DFT (r2SCAN) run on AlAu2Ir2Ti2 [I4/mmm, tetragonal] finished: decomposition energy (negative if stable) = 130 meV per atom, cohesive energy = 5.56 eV per atom, DOS at the Fermi level = 0.54 per eV per atom
DFT (r2SCAN) run on In3YO3 [P3m1, trigonal] finished: decomposition energy (negative if stable) = 35 meV per atom
r²SCANh run on Ir15La16TlO48 [P-1, triclinic] (remark: with spin-orbit coupling) finished: decomposition energy (negative if stable) = 51 meV per atom
DFT (r2SCAN) run on InY4N5 [I4/m, tetragonal] finished: decomposition energy (negative if stable) = 48 meV per atom